Li2ReO3 (R-3c)
functional: r2SCAN meta-GGA
incompressibility: 173 GPa

Ta8Fe16Zn3Ge5 (P4/mmm)
functional: r2SCAN meta-GGA
incompressibility: 160 GPa

SrAl2Sb2O7 (R-3)
functional: r2SCAN+rVV10
incompressibility: 69 GPa

FeOF (Pmc21)
functional: r2SCAN+U
incompressibility: 149 GPa